DFT results

formula, symmetry, functional, result
Ga2AsSb, Amm2, r2SCAN meta-GGA, volume of the unit cell (32 atoms) 824.0 Å³
Ti3Ag3Au, Cmmm, DFT (PBEsol), unit-cell volume 459.1 Å³; number of atoms in the cell 28
HfPt, Pmma, DFT (PBEsol), cell volume V 70.84 Å³; number of atoms in the cell 4
BaIr2P2, I4/mmm, BLYP, unit cell volume (10 atoms) 215.2 Å³